First-principles data

Crystal & Space group & System & Functional & Remark & Theoretical bandgap [eV] \\
\hline
Cs$_{3}$HClF & P2$_{1}$/m & - & HSE06 hybrid DFT & - & 4.27 \\
tetragonal BaPbO3 & I4/mcm & +2% biaxial strain in the (100) plane, other dimensions held & optPBE-vdW & doubtful: the gap is so narrow that the bands may be crossed or inverted & 0.02 \\
SrZnIn3 & I4mm & - & r2SCAN meta-GGA & - & 0.00 \\
Ti2MnVPt4 & Cmmm & - & MS-B86bl & - & 0.00 \\